When Rb2Li2ZrSe4 [C2/m, no. 12] is calculated with r2SCAN+rVV10, the Vzz at the Rb nucleus is -3.20 ×10²¹ V/m², the Rb quadrupolar asymmetry parameter ηQ is 0.19, the Rb quadrupolar coupling magnitude is 10.3 MHz, the highest zero-field quadrupole resonance frequency of the Rb nuclei is 5.19 MHz, the Vzz at the Li nucleus is -0.033 ×10²¹ V/m² and the Li quadrupolar asymmetry parameter ηQ is 0.52.
We ran r2SCAN+U on KPbPu2Cl8 [P2/m, no. 10] and found that its ħω_p is 0.40 eV, its RMS Fermi velocity is 0.75 ×10⁵ m/s, its ρλ is 251 ×10⁻¹⁶ Ω m², its lowest Drude plasma frequency is 0.05 eV, its ωp,max is 0.67 eV and its ρλ product along the best axis is 88.8 ×10⁻¹⁶ Ω m².
We ran r²SCAN on CdZn4S5 [P3m1, no. 156] and found that its electron density-of-states effective mass is 0.25 m_e, its 300 K effective density of conduction-band states NC is 3.2e+18 cm^-3, its energy distance from the lowest conduction band to the next is 0.42 eV, its hole mass is 1.4 m_e, its m*_DOS,h is 1.8 m_e and its 300 K effective density of valence-band states NV is 6.1e+19 cm^-3.
When Ti6InSb2 [P-62m, no. 189] is calculated with r²SCAN, the Vzz at the In nucleus is -4.90 ×10²¹ V/m², the In quadrupolar asymmetry parameter ηQ is 0.00, the In quadrupolar coupling magnitude is 91.5 MHz, the highest zero-field quadrupole resonance frequency of the In nuclei is 15.3 MHz, the Vzz at the Sb nucleus is 8.04 ×10²¹ V/m² and the Sb quadrupolar asymmetry parameter ηQ is 0.00.
When AlAsSiSe [P3m1, no. 156] is calculated with rSCAN, the theoretical band gap is 1.33 eV.
When Sc2S3 (scandium sesquisulfide) [Pbcn, no. 60] is calculated with HSE, the lowest zone-center optical phonon frequency (negative if imaginary) is 65.32 cm-1.
We ran r2SCAN+rVV10 on the random-alloy phase of MgTeSe (88.9% Se) [F-43m, no. 216] and found that its mean atomic volume is 26.8 Å3/atom.
We ran MACE-MPA-0 (machine-learned potential) on Fe4Mn8In3Ga [Pm-3m] and found that its mean atomic volume is 14.2 Å3/atom.
When Sb2O2Se [I4/mmm, no. 139] is calculated with r²SCAN (remark: has imaginary modes; without LO-TO splitting), the top zone-centre optical mode is 420 cm-1.
When Mg3Pd12Cu [P4/mmm, no. 123] is calculated with r²SCAN, the optical reflectivity R at 450 nm is 61 %, the optical reflectivity R at 550 nm is 59 %, the optical reflectivity R at 633 nm is 63 % and the optical reflectivity R at 650 nm is 64 %.
When C4H10NO5P [P-1, no. 2] is calculated with r2SCAN+rVV10, the electron density-of-states effective mass is 14 m_e, the 300 K effective density of conduction-band states NC is 1.4e+21 cm^-3, the energy distance from the lowest conduction band to the next is 0.01 eV, the hole mass is 26 m_e, the m*_DOS,h is 18 m_e and the 300 K effective density of valence-band states NV is 1.9e+21 cm^-3.
We ran r²SCAN on beta-erbium dihydride [Fm-3m, no. 225] and found that its optical reflectivity R at 450 nm is 28 %, its optical reflectivity R at 550 nm is 17 %, its optical reflectivity R at 633 nm is 3 % and its optical reflectivity R at 650 nm is 1 %.
When Pr2Si2O7 (praseodymium disilicate) [P21/c, no. 14] is calculated with r²SCAN (remark: 4f moments left out), the net magnetic moment μ is 0.00 Bohr magnetons per atom.
We ran r2SCAN+rVV10 on Ba2SiTe4 [P21/m, no. 11] (remark: the crystal is unstable) and found that its reaction energy for loss of solid Te is 0.05 eV per Te atom.
When PtI2 (platinum diiodide) [R-3, no. 148] is calculated with phonons at Γ and the response to a field (r2SCAN), the static dielectric constant εs (AMSET input) is 7.3 and the effective polar optical phonon energy ħω_po is 12 meV.
We ran r²SCAN on V2Sb [I4/mmm, no. 139] and found that its formation energy from the elements is -0.28 eV/atom.